Computed values

r2SCAN+U gives CoF6Zn (space group P-31c, #163) an energy above hull of 9 meV/atom and a density of 4.49 g/cm³.
r2SCAN predicts that AgInMo2O8 (space group P-3m1, #164) has an energy above hull of 27 meV/atom, a cohesive energy of 5.08 eV/atom and a density of 4.70 g/cm³.
r2SCAN gives MgV2Rh3Sb3 (space group Cc) an energy above hull of 0.0 meV/atom, a cohesive energy of 4.45 eV/atom, a density of 7.93 g/cm³ and a formation energy with spin-orbit coupling of -0.556 eV/atom.
r2SCAN+rVV10 gives InKP (space group C2/m, #12) an energy above hull of 0.0 meV/atom, a cohesive energy of 2.89 eV/atom and a density of 3.58 g/cm³.
r2SCAN+rVV10 predicts that Ag2Br3Fr (space group Cmcm, #63) has an energy above hull of 19 meV/atom, a density of 5.67 g/cm³ and a formation energy with spin-orbit coupling of -0.939 eV/atom.
r2SCAN+U gives Ba3Fe2IrO9 (space group P63mc, #186) an energy above hull of 0.0 meV/atom, a density of 7.03 g/cm³ and a formation energy with spin-orbit coupling of -2.209 eV/atom.
r2SCAN gives CaF6RbZn (space group Imma, #74) an energy above hull of 31 meV/atom, a cohesive energy of 4.02 eV/atom and a density of 3.70 g/cm³.
r2SCAN predicts that Ba3IrLiO6 (space group C2/c, #15) has an energy above hull of 0.0 meV/atom, a cohesive energy of 5.17 eV/atom, a density of 6.87 g/cm³ and a formation energy with spin-orbit coupling of -2.282 eV/atom.
r2SCAN+U gives Ca2CrO6Sc (space group P21/c, #14) an energy above hull of 84 meV/atom and a density of 4.02 g/cm³.
r2SCAN+U predicts that AgCoTeO6 (space group Cc) has an energy above hull of 58 meV/atom, a density of 6.21 g/cm³ and a formation energy with spin-orbit coupling of -0.837 eV/atom.
r2SCAN+rVV10 gives Er2PbSe4 (space group Pnma, #62) (remark: 4f levels left out) an energy above hull of 8 meV/atom, a density of 7.59 g/cm³ and a formation energy with spin-orbit coupling of -1.709 eV/atom. In the lab, it shows a density of 7.487 g/cm³ (orthorhombic, calculated from X-ray cell).
r2SCAN+rVV10 gives GaAl2Te3 (space group C2/m) an energy above hull of 10 meV/atom, a cohesive energy of 3.44 eV/atom, a density of 4.49 g/cm³ and a formation energy with spin-orbit coupling of -0.423 eV/atom.
r2SCAN+rVV10 predicts that I3PbRb (space group Pnma, #62) has an energy above hull of 0.0 meV/atom, a cohesive energy of 2.81 eV/atom, a density of 5.28 g/cm³ and a formation energy with spin-orbit coupling of -1.095 eV/atom.
r2SCAN+U gives F12NiPd3Rb2 (space group C2, #5) an energy above hull of 43 meV/atom and a density of 4.38 g/cm³.
r2SCAN+rVV10 gives Ag3Cl4Na (space group I-42m, #121) an energy above hull of 72 meV/atom, a cohesive energy of 2.96 eV/atom and a density of 4.51 g/cm³.
r2SCAN+rVV10 gives Fr2TlBiI6 (space group Fm-3m) an energy above hull of 38 meV/atom, a density of 5.43 g/cm³ and a formation energy with spin-orbit coupling of -0.996 eV/atom.
r2SCAN gives AgCa6In (space group I4/mmm, #139) an energy above hull of 68 meV/atom, a cohesive energy of 2.44 eV/atom and a density of 2.76 g/cm³.
r2SCAN+rVV10 gives S2Sn (space group P63/mmc, #194) an energy above hull of 26 meV/atom, a cohesive energy of 3.70 eV/atom, a density of 3.92 g/cm³ and a formation energy with spin-orbit coupling of -0.490 eV/atom. When S2Sn (P-3m1) is measured, the cohesive energy is 3.49 eV per atom (heats of formation) and the formation enthalpy is -154 kJ/mol (298 K). When S2Sn (hexagonal, P-3m1) is measured, the density is 4.5 g/cm³.
r2SCAN+rVV10 predicts that β-Br2CsIPb has an energy above hull of 21 meV/atom, a cohesive energy of 3.03 eV/atom, a density of 5.01 g/cm³ and a formation energy with spin-orbit coupling of -1.317 eV/atom.
r2SCAN+rVV10 gives Ge3TeSe2 (space group P21/m) an energy above hull of 76 meV/atom, a cohesive energy of 3.46 eV/atom, a density of 5.62 g/cm³ and a formation energy with spin-orbit coupling of -0.104 eV/atom.
r2SCAN predicts that DyNa3S6Tm2 (space group C2/m, #12) (remark: 4f levels left out) has an energy above hull of 0.0 meV/atom and a density of 4.76 g/cm³.
r2SCAN gives AcHO2 (space group P21, #4) an energy above hull of 0.0 meV/atom, a cohesive energy of 5.63 eV/atom, a density of 7.35 g/cm³ and a formation energy with spin-orbit coupling of -2.741 eV/atom.
r2SCAN+rVV10 predicts that Cl5CsLiY (space group C2/c, #15) has an energy above hull of 59 meV/atom, a cohesive energy of 4.14 eV/atom and a density of 2.74 g/cm³.
r2SCAN+U predicts that MnFe3Nb8O24 (space group P1) has an energy above hull of 0.0 meV/atom and a density of 5.36 g/cm³.